RPBE run on rock-salt tin telluride finished: unit cell volume = 272.8 Å³, number of atoms in the cell = 8
PET-MAD-S 1.6 (machine-learned potential) run on zinc-blende hafnium nitride finished: unit cell volume (8 atoms) = 117.3 Å³